Q: What does r2SCAN+rVV10 give for C4H8GeO8 (P21/c)?
A: The formation energy is -0.96 eV per atom.

Task: estimate the r2SCAN meta-GGA result for Cr2Ni2C (R-3m).
Answer: density 7.642 g/cm³, mean distance to the nearest neighbour 2.156 Å, lattice constant a 2.669 Å, lattice constant c 24.67 Å and mean distance from the Ni site to its 12 nearest neighbours 2.582 Å

Q: What does r2SCAN meta-GGA give for Sr2Ag3In intermetallic (Cm)?
A: The field gradient Vzz (In) is 7.13 ×10²¹ V/m², the field gradient's asymmetry (In) is 0.20, the quadrupole coupling size (In) is 133 MHz and the highest NQR line (In) is 22.1 MHz.

Task: estimate the r2SCAN+rVV10 with HSE06 band edges result for carbon at the arsenic position in BaGa2As2 (barium gallium arsenide) (P21/c) (site 4e at 0.24 0.68 0.05, in the growth that favours it most) (remark: further charges may be stable).
Answer: formation energy with Fermi level at valence band top (charge +1) 3.30 eV and formation energy with Fermi level at valence band top (charge -1) 3.01 eV

Task: estimate the r2SCAN+rVV10 result for Sb2As (C2/m).
Answer: colour CIELAB (L*) 94, colour CIELAB (a*) 0.00, colour CIELAB (b*) -1 and colour CIELAB (C*) 1

Task: estimate the SevenNet-l3i5 (machine-learned potential) result for Ru2IrCo (P-6m2).
Answer: formation energy 0.07 eV per atom

Q: What does revTPSS give for neutral antisite arsenic on the phosphorus sublattice (site 3 of 3) in Al7P3As4 (P1) (28-atom cell)?
A: The calculated widest gap near the Fermi level is 1.378 eV and the calculated gap between filled and empty levels is 1.378 eV.

Q: What does r2SCAN meta-GGA give for La2NiPdGe4 (lanthanum nickel palladium germanide) (Amm2)?
A: The colour CIELAB (L*) is 74, the colour CIELAB (a*) is -1, the colour CIELAB (b*) is 2 and the colour CIELAB (C*) is 3.